Calculated properties

VRhGe (F-43m)
functional: LDA
unit-cell volume (Z = 4): 184.2 Å³
volume per atom: 15.35 Å³

monoclinic Ga₅PAs₂Sb₂ (Cm, monoclinic)
functional: MACE-MPA-0 (machine-learned potential)
unit-cell volume: 506.1 Å³
number of atoms in the cell: 20
volume per atom: 25.30 Å³

rhombohedral Na₇Lu₈MgS₁₆ (R-3m, rhombohedral)
functional: HSE06
unit-cell volume (hexagonal axes, 96 atoms): 2038 Å³

trigonal PtReS₂Se₂ (P3m1, trigonal)
functional: PBE+D3(BJ)
unit-cell volume (6 atoms): 111.4 Å³

tetragonal Li₆RhBr₈ (I4/mmm, tetragonal)
functional: r²SCAN
unit-cell volume (Z = 2): 651.6 Å³

trigonal Cd₂HgSTe₂ (P3m1, trigonal)
functional: RPBE
unit-cell volume (Z = 1): 207.0 Å³

monoclinic ScNbP₂I₂ (Pm, monoclinic)
functional: vdW-DF-C09
unit-cell volume: 161.4 Å³
number of atoms in the cell: 6

cubic Zr₆RhNi (Pm-3, cubic)
functional: HSE06
unit-cell volume (Z = 1): 156.9 Å³

tetragonal Si₂Te₃I₂ (P-4, tetragonal)
functional: r²SCAN+D4
unit-cell volume (14 atoms): 555.9 Å³
volume per atom: 39.71 Å³

orthorhombic RuIr₃ (Fmmm, orthorhombic)
functional: PBEsol
unit-cell volume: 221.7 Å³
number of atoms in the cell: 16

cubic platinum dioxide (PtO₂) (Pa-3, cubic)
functional: r²SCAN
unit-cell volume (Z = 4): 119.0 Å³

tetragonal ScAu₂ (I4/mmm, tetragonal)
functional: PW91
unit-cell volume (Z = 2): 110.6 Å³